DFT results

| formula | space group | functional | net magnetic moment [μB per formula unit] |
|---|---|---|---|
| orthorhombic TiGdNaO4 | Pbcm | r2SCAN+U | 0.00 |
| trigonal TiHf2C3 | P-3m1 | DFT-r2SCAN | 0.00 |